First-principles data

Ti$_{4}$WPd$_{3}$ in P4/mmm by r2SCAN meta-GGA => convex hull distance ΔE$_{hull}$ 53 meV/atom, cohesive energy of the solid 5.28 eV atom⁻¹, DOS at the Fermi level 0.83 per eV per atom, unrenormalised electronic heat capacity coefficient 15.76 mJ/(mol K²), crystal density 9.12 g/cm^3, E$_{form}$ (SOC) -0.396 eV atom⁻¹
Zr$_{2}$Pd$_{4}$GaAl in P$\bar{3}$m1 by r2SCAN meta-GGA => convex hull distance ΔE$_{hull}$ 32 meV/atom, cohesive energy of the solid 5.10 eV atom⁻¹, DOS at the Fermi level 0.66 per eV per atom, unrenormalised electronic heat capacity coefficient 12.48 mJ/(mol K²), crystal density 8.58 g/cm^3
Rh$_{2}$CuZn$_{3}$ in Cmmm by r2SCAN meta-GGA => convex hull distance ΔE$_{hull}$ 0.0 meV/atom, cohesive energy of the solid 3.60 eV atom⁻¹, DOS at the Fermi level 0.17 per eV per atom, unrenormalised electronic heat capacity coefficient 2.34 mJ/(mol K²), crystal density 9.86 g/cm^3
Ta$_{4}$AlSi in I422 by r2SCAN meta-GGA => convex hull distance ΔE$_{hull}$ 45 meV/atom, cohesive energy of the solid 7.10 eV atom⁻¹, DOS at the Fermi level 0.57 per eV per atom, unrenormalised electronic heat capacity coefficient 8.10 mJ/(mol K²), crystal density 13.05 g/cm^3, E$_{form}$ (SOC) -0.441 eV atom⁻¹
V4CrMn in P4/mmm by r2SCAN meta-GGA => convex hull distance ΔE$_{hull}$ 22 meV/atom, cohesive energy of the solid 4.29 eV atom⁻¹, DOS at the Fermi level 0.77 per eV per atom, unrenormalised electronic heat capacity coefficient 10.86 mJ/(mol K²), crystal density 6.92 g/cm^3
La$_{6}$Mg$_{23}$Se in Fm$\bar{3}$m by r2SCAN meta-GGA => convex hull distance ΔE$_{hull}$ 0.0 meV/atom, cohesive energy of the solid 2.46 eV atom⁻¹, DOS at the Fermi level 0.67 per eV per atom, unrenormalised electronic heat capacity coefficient 47.7 mJ/(mol K²), crystal density 3.12 g/cm^3
Sc$_{2}$Ni$_{2}$Sn$_{3}$ in Cmcm by r2SCAN meta-GGA => convex hull distance ΔE$_{hull}$ 84 meV/atom, cohesive energy of the solid 4.35 eV atom⁻¹, DOS at the Fermi level 0.51 per eV per atom, unrenormalised electronic heat capacity coefficient 8.33 mJ/(mol K²), crystal density 6.88 g/cm^3, E$_{form}$ (SOC) -0.470 eV atom⁻¹
Ca4CePa3N8 in R-3m by r2SCAN meta-GGA => convex hull distance ΔE$_{hull}$ 60 meV/atom, cohesive energy of the solid 6.00 eV atom⁻¹, DOS at the Fermi level 0.32 per eV per atom, unrenormalised electronic heat capacity coefficient 12.2 mJ/(mol K²), crystal density 7.36 g/cm^3, E$_{form}$ (SOC) -1.661 eV atom⁻¹
La$_{8}$RuGe$_{2}$ in C2/m by r2SCAN meta-GGA => convex hull distance ΔE$_{hull}$ 94 meV/atom, cohesive energy of the solid 4.57 eV atom⁻¹, DOS at the Fermi level 0.92 per eV per atom, unrenormalised electronic heat capacity coefficient 23.9 mJ/(mol K²), crystal density 6.53 g/cm^3
Pd$_{3}$Zn$_{3}$Al$_{2}$ in P$\bar{6}$2m by r2SCAN meta-GGA => convex hull distance ΔE$_{hull}$ 77 meV/atom, cohesive energy of the solid 3.56 eV atom⁻¹, DOS at the Fermi level 0.24 per eV per atom, unrenormalised electronic heat capacity coefficient 4.56 mJ/(mol K²), crystal density 8.13 g/cm^3
Ba$_{3}$YNb$_{2}$O$_{9}$ in P$\bar{3}$m1 by r2SCAN meta-GGA => convex hull distance ΔE$_{hull}$ 13 meV/atom, cohesive energy of the solid 6.53 eV atom⁻¹, DOS at the Fermi level 0.17 per eV per atom, unrenormalised electronic heat capacity coefficient 6.1 mJ/(mol K²), crystal density 6.26 g/cm^3
HoCuPb in P6$_{3}$mc by r2SCAN meta-GGA (remark: 4f levels left out) => convex hull distance ΔE$_{hull}$ 28 meV/atom, DOS at the Fermi level 0.12 per eV per atom, unrenormalised electronic heat capacity coefficient 0.84 mJ/(mol K²), crystal density 10.98 g/cm^3, E$_{form}$ (SOC) -0.509 eV atom⁻¹
LaPt$_{5}$Ge$_{2}$ in Immm by r2SCAN meta-GGA => convex hull distance ΔE$_{hull}$ 30 meV/atom, cohesive energy of the solid 5.79 eV atom⁻¹, DOS at the Fermi level 0.45 per eV per atom, unrenormalised electronic heat capacity coefficient 8.40 mJ/(mol K²), crystal density 14.7 g/cm^3, E$_{form}$ (SOC) -0.741 eV atom⁻¹
Sc$_{3}$Ni$_{4}$Ge$_{2}$Si$_{2}$ in Immm by r2SCAN meta-GGA => convex hull distance ΔE$_{hull}$ 0.0 meV/atom, cohesive energy of the solid 5.20 eV atom⁻¹, DOS at the Fermi level 0.41 per eV per atom, unrenormalised electronic heat capacity coefficient 10.7 mJ/(mol K²), crystal density 5.97 g/cm^3
Al8Co2Nd in Pbam, #55 by r2SCAN meta-GGA => convex hull distance ΔE$_{hull}$ 0.0 meV/atom, DOS at the Fermi level 0.36 per eV per atom, unrenormalised electronic heat capacity coefficient 9.3 mJ/(mol K²), crystal density 4.50 g/cm^3
La$_{3}$Pd$_{3}$Al$_{8}$ in C2/m by r2SCAN meta-GGA => convex hull distance ΔE$_{hull}$ 82 meV/atom, cohesive energy of the solid 4.45 eV atom⁻¹, DOS at the Fermi level 0.41 per eV per atom, unrenormalised electronic heat capacity coefficient 13.6 mJ/(mol K²), crystal density 5.66 g/cm^3
NbRh2Ir in P4/mmm by r2SCAN meta-GGA => convex hull distance ΔE$_{hull}$ 3 meV/atom, cohesive energy of the solid 6.72 eV atom⁻¹, DOS at the Fermi level 0.43 per eV per atom, unrenormalised electronic heat capacity coefficient 4.04 mJ/(mol K²), crystal density 13.98 g/cm^3, E$_{form}$ (SOC) -0.612 eV atom⁻¹
V6IrGa in Pm-3 by r2SCAN meta-GGA => convex hull distance ΔE$_{hull}$ 12 meV/atom, cohesive energy of the solid 5.16 eV atom⁻¹, DOS at the Fermi level 0.93 per eV per atom, unrenormalised electronic heat capacity coefficient 17.52 mJ/(mol K²), crystal density 8.79 g/cm^3, E$_{form}$ (SOC) -0.414 eV atom⁻¹
WRhPt2 in Pmmn by r2SCAN meta-GGA => convex hull distance ΔE$_{hull}$ 0.0 meV/atom, cohesive energy of the solid 6.49 eV atom⁻¹, DOS at the Fermi level 0.66 per eV per atom, unrenormalised electronic heat capacity coefficient 6.24 mJ/(mol K²), crystal density 18.97 g/cm^3, E$_{form}$ (SOC) -0.288 eV atom⁻¹
CaLaGa$_{2}$ in P4/mmm by r2SCAN meta-GGA => convex hull distance ΔE$_{hull}$ 95 meV/atom, cohesive energy of the solid 3.47 eV atom⁻¹, DOS at the Fermi level 0.60 per eV per atom, unrenormalised electronic heat capacity coefficient 5.64 mJ/(mol K²), crystal density 5.17 g/cm^3
Nb5WMo6 in Immm by r2SCAN meta-GGA => convex hull distance ΔE$_{hull}$ 3 meV/atom, cohesive energy of the solid 6.28 eV atom⁻¹, DOS at the Fermi level 0.53 per eV per atom, unrenormalised electronic heat capacity coefficient 14.9 mJ/(mol K²), crystal density 10.26 g/cm^3, E$_{form}$ (SOC) -0.122 eV atom⁻¹
BaNiRhSb$_{2}$ in I$\bar{4}$m2 by r2SCAN meta-GGA => convex hull distance ΔE$_{hull}$ 64 meV/atom, cohesive energy of the solid 4.09 eV atom⁻¹, DOS at the Fermi level 0.75 per eV per atom, unrenormalised electronic heat capacity coefficient 8.80 mJ/(mol K²), crystal density 7.48 g/cm^3, E$_{form}$ (SOC) -0.644 eV atom⁻¹
NbNi6Ge in P-6m2 by r2SCAN meta-GGA => convex hull distance ΔE$_{hull}$ 88 meV/atom, cohesive energy of the solid 4.95 eV atom⁻¹, DOS at the Fermi level 0.35 per eV per atom, unrenormalised electronic heat capacity coefficient 6.72 mJ/(mol K²), crystal density 9.31 g/cm^3
Y$_{8}$Ge$_{3}$Se$_{3}$S in R$\bar{3}$m by r2SCAN+rVV10 => convex hull distance ΔE$_{hull}$ 68 meV/atom, cohesive energy of the solid 5.48 eV atom⁻¹, DOS at the Fermi level 0.33 per eV per atom, unrenormalised electronic heat capacity coefficient 11.9 mJ/(mol K²), crystal density 5.23 g/cm^3